formula, symmetry, method, result
Ag₇AlF₁₂ (silver aluminum fluoride), "P1̄, triclinic", r2SCAN shifted to the HSE06 gap, n(0) 2.52; electronic part of the relative permittivity (εel) 6.37; double refraction at long wavelengths 1.158; birefringence at 589 nm 0.524; direct absorption edge (α = 1 μm⁻¹) 1.19 eV
NaVOF4·H2O, Pna21, r2SCAN shifted to the HSE06 gap, n(0) 1.59; electronic part of the relative permittivity (εel) 2.53; refractive index at a wavelength of 589 nm 1.61; double refraction at long wavelengths 0.029; birefringence at 589 nm 0.031; Abbe number 36